Calculated properties

- triclinic CuC2N2O2 (P-1, triclinic): HISS (remark: not the ground state) net magnetic moment μ 0.14 μ_B/atom